Simulation summary

With hybrid DFT (HSE06), we obtain for the sodium–tin complex (Na_i–Sn_Si) in low quartz (SiO2) a binding energy (positive if they attract) (between neutral defects) of 2.66 eV.